Task: estimate the r²SCAN-L result for orthorhombic LaYO3 (Pnma) (element: Y).
Answer: change of ⁸⁹Y's mean shielding with volume 6.39 ppm per % and largest span of ⁸⁹Y's shielding 118 ppm